Calculated properties

Formula & Symmetry & Method & Unit cell volume (Z = 2) [Å³] \\
\hline
wurtzite ZnO & P63mc & MS2 & 47.59 \\